HSE06 + SOC gives Ag5(PO4)F2 in Amm2 a undoped Seebeck coefficient (900 K) of -465 μV/K.

r²SCAN+rVV10 predicts that monoclinic Ge5SbTe7 in Cm has a mean Bader basin volume (Ge) of 20.0 Å³, a mean Bader basin volume (Sb) of 27.6 Å³ and a mean Bader basin volume (Te) of 33.9 Å³.

r²SCAN+U predicts that cubic Rb3CrF6 in Fm-3m has a field gradient Vzz (Cr) of 0.00 ×10²¹ V/m², a field gradient Vzz (F) of 6.42 ×10²¹ V/m² and a field gradient's asymmetry (F) of 0.00.

DD-RSH-CAM predicts that a substitutional strontium impurity at the boron site in h-BN has a zero phonon line (electron capture at charge 0) of 3.64 eV, a relaxation energy (electron capture at charge 0) of 0.80 eV, an emission peak if radiative (electron capture at charge 0) of 2.84 eV and an emission width at 300 K (electron capture at charge 0) of 0.76 eV.

DFT-r2SCAN predicts that tetragonal TaWIr2 in P4/mmm has a nearest neighbours (Ta–Ir) of 2.78 Å and a nearest neighbours (W–Ir) of 2.78 Å.

DFT-HSE06 gives the (011) face of orthorhombic NaAg3O2 in Ibam (terminated by half a layer of Na, with O beneath, from the bulk band edges) a surface electron affinity of 2.60 eV.

DFT-r2SCAN predicts that triclinic BaAg(SO4)2 in P-1 has a mean electron effective mass of 14.00 m_e.

DFT-r2SCAN gives the (10-10) surface of Pd2Bi in P-62m (20.0 Å film) a density of states within about 0.2 eV of the Fermi level of 0.480 states/eV per atom.

DFT-r2SCAN predicts that Rb2MoO2F4 in Ama2 has an energy above hull of 0.0 meV/atom, a cohesive energy of 4.61 eV/atom and a density of 4.14 g/cm³.

r²SCAN+rVV10 predicts that triclinic C12H32Br2CuO10 in P-1 has a mean spins with what they induce (Cu) of 1 μB.

DFT-HSE06 predicts that the (110) face of monoclinic K3BAs2 in C2/c (19.0 Å thick) has a surface electron affinity of 1.41 eV.

DFT-HSE06 predicts that tetragonal Hg4Se2STe in I-42m has a calculated band gap of 0.00 eV.

r²SCAN + SOC predicts that monoclinic PdRuCl6 in C2/m has an orbital moments (spins along [−0.02 −0.01 1], Pd) of 0.005 μB.

HSE06 + SOC gives ScCuGe in P-62m a undoped conductivity over relaxation time (300 K) of 69 ×10¹⁸ per Ω m s, a undoped conductivity over relaxation time (600 K) of 69 ×10¹⁸ per Ω m s and a undoped conductivity over relaxation time (900 K) of 71 ×10¹⁸ per Ω m s.

r²SCAN+rVV10 gives NaUZrSe4 in Imma a field gradient Vzz (Na) of -0.41 ×10²¹ V/m², a field gradient's asymmetry (Na) of 0.68, a quadrupole coupling size (Na) of 1.02 MHz, a highest NQR line (Na) of 0.547 MHz, a field gradient Vzz (Zr) of -2.54 ×10²¹ V/m² and a field gradient's asymmetry (Zr) of 0.89.

DFT-HSE06 gives rhombohedral Ba2ZrSnO6 in R-3 a volume of 14.3 Å³/atom.